Computed values

## Pb4S6SeTe (R3m, no. 160)
DFT (r2SCAN) results
unit cell volume (hexagonal axes): 1086 Å³
number of formula units Z: 3

## NdFeB3C (Pbam)
DFT-PBE results
volume of the unit cell: 239.3 Å³
number of formula units Z: 4

## Sc3SbSe3Te3 (Pm, no. 6)
r2SCAN+rVV10 results
unit cell volume: 280.2 Å³
number of formula units Z: 1

## LiNiFe4O8 (C2/m, no. 12)
r2SCAN+U results
unit-cell volume: 284.5 Å³
number of formula units Z: 2

## MgCuAs (P4/nmm)
DFT-PBE results
unit-cell volume (6 atoms): 101.5 Å³

## L12 ScGa3
DFT-PBE results
unit cell volume (Z = 1): 70.19 Å³

## WNi4P2 (P4_2/mnm, no. 136)
DFT (r2SCAN) results
volume of the unit cell (Z = 2): 158.1 Å³

## CrB3 (R-3m)
DFT (r2SCAN) results
unit cell volume (hexagonal axes): 177.5 Å³
number of formula units Z: 6

## C7H7NO3S (P-1, no. 2)
HSE06+D3 results
unit cell volume (38 atoms): 382.0 Å³
volume per atom: 10.05 Å³

## ordered SnS0.75Te0.25 (R-3m, no. 166)
DFT (r2SCAN) results
unit cell volume (hexagonal axes): 631.2 Å³
number of atoms in the cell: 24

## Zr2SO (P-6m2, no. 187)
DFT-PBE results
volume of the unit cell: 60.76 Å³
number of atoms in the cell: 4

## InGaSeS (R3m)
HSE06+D3 results
volume of the unit cell (hexagonal axes, 12 atoms): 293.6 Å³
volume per atom: 24.47 Å³